Computed values

BaBPO₅ (barium borophosphate) (P3₂21, #154), at 300 K; DFT (r2SCAN); median mean free path Λ of thermal energy carriers: 13 nm; median group velocity of heat-carrying phonons: 2.9 km/s; thermal-conductivity-weighted median phonon lifetime: 5.0 ps